DFT-PBEsol gives hexagonal B4BiSZr4 (space group P-6m2) a magnetic moment of 0.00 μB/formula unit. DFT (r2SCAN) predicts that triclinic F8K2Ta (space group P-1) has a magnetic moment of 1.00 μB per formula unit. DFT (LDA) gives CsRbMo3Tc3Sb3Se3 (space group P21/m) a total magnetic moment of 0.00 μB/formula unit. WC gives Co2Cu2Al (space group I4/mmm) (remark: another spin order may be lower) a total spin moment per formula unit of 1.25 μB. r2SCAN+U predicts that tetragonal FeLi2MnO4 (space group P-421m) has a net magnetic moment of 1.00 μB per formula unit. r2SCAN+rVV10 predicts that MgAlAsTe (space group R3m) has a M_tot per f.u. of 0.00 μ_B. DFT (r2SCAN) predicts that tetragonal MgRh2Si2 (space group I4/mmm) has a total moment μ_tot of 0.00 μB per formula unit. DFT (r2SCAN) gives LiCaCl3 (space group C2/c) a magnetic moment per formula unit of 0.00 μB.